Computed values

With r2SCAN+U, we obtain for ZnIn2CrO6 [P1] an electrons per atom (filled shells, Zn 3d) of 9.9, a band centre from the valence band top (filled shells, Zn 3d) of -4.74 eV, an electrons per atom (filled shells, In 5s) of 0.5, a band centre from the valence band top (filled shells, In 5s) of -5.21 eV, an electrons per atom (filled shells, In 5p) of 0.7 and a band centre from the valence band top (filled shells, In 5p) of -3.77 eV.
Calculations on NaLi2As [Fm-3m] with vdW-DF-cx yield a mean electron effective mass of 0.29 m_e.
With r2SCAN with HSE06 band edges, we obtain for a silicon substitutional on aluminum in krieselite (Al2GeO4F2) a unpaired electrons (charge +1) of 0.00, a unpaired electrons (charge 0) of 1 and a unpaired electrons (charge -1) of 0.00.
Calculations on Al2TiN3 [P-3m1] (double counting: following, bands: pbesol, kelvin: 600) with PBEsol+DMFT at 600 K yield a magnetic ions' share of the states at the poorer edge of the gap by DMFT, taken as 0 if there is no gap or a wide band sets it of 0.00 %.
With r2SCAN, we obtain for Ra4ZrO6 [R-3c] a bulk modulus of 75 GPa.
With r2SCAN+rVV10, we obtain for CaMg2SnCl8 [P2/m] an energy above hull of 55 meV/atom, a cohesive energy of 3.72 eV/atom, a density of 2.73 g/cm³ and a formation energy with spin-orbit coupling of -2.063 eV/atom.
Calculations on SrPaNbO6 [P-31c] with r2SCAN yield a field gradient Vzz (Sr) of 0.53 ×10²¹ V/m², a field gradient's asymmetry (Sr) of 0.00, a quadrupole coupling size (Sr) of 3.94 MHz, a highest NQR line (Sr) of 0.657 MHz, a field gradient Vzz (Pa) of 47.9 ×10²¹ V/m² and a field gradient's asymmetry (Pa) of 0.00.
Calculations on YNb4N6 [Cmcm] with r2SCAN yield a unscreened plasma energy of free electrons of 2.76 eV, a least unscreened plasma energy over polarisations of 1.19 eV, a lowest plasmon of 14.68 eV, a plasmonic quality −ε1/ε2 at 633 nm of 0.12, a sunlight absorbed by an opaque piece of 48 % and a daylight through a 10 nm film of 34 %.